DFT results

According to DFT (r2SCAN), Y₂PdCu₃Ge₄ [P-4m2, no. 115] has a N(E_F) of 0.31 per eV per atom. According to r2SCAN+rVV10, EuMn₂Sb₂ [P-3m1, no. 164] has a N(E_F) of 0.12 per eV per atom. At the DFT (r2SCAN) level, ordered Ni₃Ge₀.₅Si₀.₅ [P4/mmm, no. 123] shows a N(E_F) of 0.53 per eV per atom. At the DFT (r2SCAN) level, HfZr₂B₆ [P6/mmm, no. 191] shows a N(E_F) of 0.085 per eV per atom.